First-principles data

When ScTiCo2 [No. 123] is calculated with r2SCAN, the average Bader volume per Sc atom is 10.0 Å^3, the average Bader volume per Ti atom is 10.7 Å^3 and the average Bader volume per Co atom is 18.3 Å^3.